Computed values

Calculations on Sc$_2$Si [I4/mcm] with r2SCAN yield a bulk modulus B of 79 GPa.
Calculations on NiGeO$_2$ [P2$_1$] with r2SCAN+U yield a bulk modulus B of 61 GPa.
With r2SCAN, we obtain for Ba$_6$Pd$_2$PtAu [R3] a bulk modulus B of 23 GPa.
With MACE-MPA-0 (machine-learned potential), we obtain for Hg3STe2 [C2] a bulk modulus B of 16 GPa.
Calculations on MgHfPtGa [F$\bar{4}$3m] with r2SCAN yield a bulk modulus B of 132 GPa.
Calculations on BaLaCuO4 [I4mm] with r2SCAN yield a bulk modulus B of 125 GPa.
With vdW-DF-C09, we obtain for LiLa2AuO2Se2 [P-4m2] a bulk modulus B of 75 GPa.
Calculations on Be$_2$Pb$_2$BiSb$_3$ [C2] with MACE-MPA-0 (machine-learned potential) yield a bulk modulus B of 49 GPa.
With PBEsol, we obtain for NaScCu$_2$Cl$_6$ [R$\bar{3}$] a bulk modulus B of 25 GPa.
With vdW-DF-cx, we obtain for CaF2 [Fm-3m] a bulk modulus B of 83 GPa. When it is measured, the bulk modulus is 81 GPa (fluorite).
Calculations on Rb$_2$CuBr$_3$ [Pnma] with r2SCAN+rVV10 yield a bulk modulus B of 20 GPa.
With r2SCAN, we obtain for NaZrPd$_6$ [P4/mmm] a bulk modulus B of 133 GPa.
Calculations on Ti$_2$Pd$_3$Cu$_3$ [R32] with r2SCAN yield a bulk modulus B of 173 GPa.
With r2SCAN, we obtain for ZrRh [Pm-3m] a bulk modulus B of 175 GPa.
With r2SCAN, we obtain for ZrPt$_9$Zn$_2$ [P4/mmm] a bulk modulus B of 236 GPa.
Calculations on Ca$_2$MgS$_3$ [P$\bar{3}$m1] with r2SCAN yield a bulk modulus B of 66 GPa.
Calculations on Mg$_2$Ag$_6$Ga [P$\bar{6}$2m] with r2SCAN+rVV10 yield a bulk modulus B of 92 GPa.
With r2SCAN, we obtain for LaNiPdSi$_2$ [I$\bar{4}$m2] a bulk modulus B of 127 GPa.
With r2SCAN, we obtain for NiInS$_2$ [Cc] a bulk modulus B of 70 GPa.
With r2SCAN+rVV10, we obtain for Tl2Hg3S4 [C2/c] a bulk modulus B of 28 GPa.
With r2SCAN, we obtain for AgPd$_2$Al$_5$O$_8$(OH)$_2$ [P2/m] a bulk modulus B of 166 GPa.
Calculations on BeCuGaTe$_3$ [Cm] with SevenNet-0+D3(BJ) (machine-learned potential) yield a bulk modulus B of 56 GPa.
Calculations on YIrCu [Imma] with r2SCAN yield a bulk modulus B of 153 GPa.
Calculations on Ta$_2$Rh$_2$InSb [I$\bar{4}$2d] with r2SCAN yield a bulk modulus B of 178 GPa.
With r2SCAN, we obtain for Y$_3$PdSi$_3$ [C2/m] a bulk modulus B of 101 GPa.
With r2SCAN, we obtain for Sb$_4$O$_5$Br$_2$ [P2$_1$/c] a bulk modulus B of 32 GPa.
With r2SCAN, we obtain for Ca$_2$PdF$_6$ [P4$_2$/mnm] a bulk modulus B of 76 GPa.
Calculations on MoNi$_8$ [I4/mmm] with EAM (force field) yield a bulk modulus B of 170 GPa.
With r2SCAN+U, we obtain for YInMo$_2$O$_8$ [P$\bar{3}$m1] a bulk modulus B of 34 GPa.
With PET-OMat-S (machine-learned potential), we obtain for BaZnS$_2$ [R$\bar{3}$m] a bulk modulus B of 25 GPa.
With r2SCAN+rVV10, we obtain for AgB2PO6 [C2/c] a bulk modulus B of 47 GPa.
With r2SCAN, we obtain for Ti3Ir2Zn2 [Cmmm] a bulk modulus B of 170 GPa.